DFT results

PBEsol with the coupling to phonons, with spin-orbit coupling gives rock salt tantalum carbide a Sommerfeld coefficient with SOC of 2.59 mJ/(mol K²). Measurements on TaC (Fm-3m) find a Sommerfeld coefficient of 3.2 mJ/(mol K²) (nearly stoichiometric composition).